SnInTmCl6 in No. 149 was studied in r2SCAN+rVV10, where its nearest neighbours (Tm–Cl) equals 2.60 Å, its nearest neighbours (Sn–Cl) equals 2.83 Å and its nearest neighbours (In–Cl) equals 3.14 Å.
Within r²SCAN, GaCo2La in No. 51 is found to have a nearest neighbours (Co–Co) of 2.41 Å, a nearest neighbours (Co–Ga) of 2.49 Å and a nearest neighbours (La–Co) of 2.81 Å.
CoFeLaB2 in No. 119 was studied in r²SCAN, where its nearest neighbours (Co–B) equals 1.97 Å, its nearest neighbours (Fe–B) equals 1.97 Å and its nearest neighbours (La–Fe) equals 3.10 Å.
LiTl2AgF8 in P-1 was studied in r²SCAN, where its nearest neighbours (Li–F) equals 1.82 Å, its nearest neighbours (Tl–F) equals 2.15 Å and its nearest neighbours (Ag–F) equals 2.35 Å.
Within r²SCAN, KMoSbO6 in Ima2 is found to have a nearest neighbours (Mo–O) of 1.71 Å, a nearest neighbours (Sb–O) of 1.96 Å and a nearest neighbours (K–O) of 2.75 Å.
Within r2SCAN+rVV10, PbCsAsS4 in No. 4 is found to have a nearest neighbours (As–S) of 2.16 Å, a nearest neighbours (Pb–S) of 2.96 Å and a nearest neighbours (Cs–S) of 3.47 Å.
Within r²SCAN, Gd2CN3I in No. 65 is found to have a nearest neighbours (C–N) of 1.23 Å, a nearest neighbours (Gd–N) of 2.25 Å and a nearest neighbours (Gd–I) of 3.22 Å.
Within r2SCAN+rVV10, C3H8NaO6P in No. 14 is found to have a nearest neighbours (H–O) of 0.97 Å, a nearest neighbours (H–C) of 1.09 Å, a nearest neighbours (C–O) of 1.22 Å, a nearest neighbours (H–P) of 1.41 Å, a nearest neighbours (P–O) of 1.51 Å and a nearest neighbours (Na–O) of 2.30 Å.
U3MnK4S12 in No. 229 was studied in r2SCAN+rVV10, where its nearest neighbours (U–S) equals 2.48 Å, its nearest neighbours (Mn–S) equals 2.58 Å and its nearest neighbours (K–S) equals 3.58 Å.
Within r2SCAN+rVV10, ThHBr2 in No. 160 is found to have a nearest neighbours (Th–H) of 2.25 Å and a nearest neighbours (Th–Br) of 3.10 Å.
Within r2SCAN+rVV10, Tl2AsHS4 in No. 1 is found to have a nearest neighbours (H–S) of 1.36 Å, a nearest neighbours (As–S) of 2.15 Å and a nearest neighbours (Tl–S) of 2.98 Å.
TiRb2Cl2F4 in No. 12 was studied in r²SCAN, where its nearest neighbours (Ti–F) equals 1.85 Å, its nearest neighbours (Ti–Cl) equals 2.41 Å and its nearest neighbours (Rb–F) equals 2.92 Å.
Within r²SCAN, Bi4Ni4Zr3 in No. 121 is found to have a nearest neighbours (Zr–Ni) of 2.60 Å and a nearest neighbours (Ni–Bi) of 2.64 Å.
NbCoRbSe3 in No. 11 was studied in r²SCAN, where its nearest neighbours (Co–Se) equals 2.37 Å, its nearest neighbours (Nb–Se) equals 2.54 Å and its nearest neighbours (Rb–Se) equals 3.36 Å.
La3MgCo in C2/m was studied in r²SCAN, where its nearest neighbours (La–Co) equals 2.63 Å and its nearest neighbours (Mg–Mg) equals 2.97 Å.
Cu4SeS3 in No. 31 was studied in r²SCAN, where its nearest neighbours (Cu–S) equals 2.23 Å and its nearest neighbours (Cu–Se) equals 2.36 Å.
Within r2SCAN+U, AgCuZnF6 in C2/c is found to have a nearest neighbours (Cu–F) of 1.91 Å, a nearest neighbours (Zn–F) of 2.00 Å and a nearest neighbours (Ag–F) of 2.08 Å.
C4H6K2MoO11 in No. 4 was studied in r2SCAN+U+rVV10, where its nearest neighbours (H–O) equals 0.97 Å, its nearest neighbours (H–C) equals 1.09 Å, its nearest neighbours (C–O) equals 1.22 Å, its nearest neighbours (O–O) equals 1.46 Å, its nearest neighbours (Mo–O) equals 1.70 Å and its nearest neighbours (K–O) equals 2.65 Å.
MnTl2Br3Cl in No. 71 was studied in r2SCAN+U+rVV10, where its nearest neighbours (Mn–Cl) equals 2.47 Å, its nearest neighbours (Mn–Br) equals 2.62 Å and its nearest neighbours (Tl–Br) equals 3.22 Å.
Within r²SCAN, AlCaNaSi2O7 in No. 35 is found to have a nearest neighbours (Si–O) of 1.58 Å, a nearest neighbours (Al–O) of 1.75 Å, a nearest neighbours (Ca–O) of 2.34 Å and a nearest neighbours (Na–O) of 2.48 Å.
CdGe2O5 in P-1 was studied in r²SCAN, where its nearest neighbours (Ge–O) equals 1.75 Å and its nearest neighbours (Cd–O) equals 2.22 Å.
Y3SmCe2N6 in No. 12 was studied in r²SCAN, where its nearest neighbours (Y–N) equals 2.45 Å, its nearest neighbours (Ce–N) equals 2.50 Å and its nearest neighbours (Sm–N) equals 2.52 Å.
RhScGe in No. 46 was studied in r²SCAN, where its nearest neighbours (Rh–Ge) equals 2.51 Å and its nearest neighbours (Sc–Ge) equals 2.73 Å.
Al16Mg13 in No. 217 was studied in r²SCAN, where its nearest neighbours (Al–Al) equals 2.64 Å and its nearest neighbours (Mg–Al) equals 2.91 Å.